Computed values

Calculations on Bi₄CaO₉ in P2/c with DFT-HSE06 yield a calculated min. direct gap of 2.58 eV, a mass density of 8.20 g/cm^3 and an energy above the lowest-energy combination of other phases of 37 meV per atom.
With DFT-r2SCAN, we obtain for AuGeTeO₆ in C2/c an elastic constant C46 of -8.5 GPa.
With DFT-r2SCAN, we obtain for Ag2CdGeS4 in Pmn21 (at 300 K) a percentage ratio of third-order to harmonic forces under classical thermal sampling of 23, a percentage of the inverse lifetime of heat-carrying phonons due to four-phonon collisions of 28 and a percentage of lattice thermal conductivity from wave-like tunnelling of 17.
Calculations on the (010) Ge₂As₂S₆ClF surface in Cm with HSE06, as a correction to r2SCAN+rVV10 yield a HSE06 ionization potential of the most stable surface of 6.25 eV and a surface HSE06 electron affinity of 3.33 eV.